First-principles data

We ran PET-OMAD-S (machine-learned potential) on Ru<sub>3</sub>Pt<sub>2</sub>Ag (Cm, #8) (+1% (001) biaxial strain, out-of-plane dimension fixed) and found that its E<sub>strained</sub> − E<sub>unstrained</sub> is 5.102 meV atom⁻¹ and its average in-plane stress (tensile positive) is 5.499 GPa.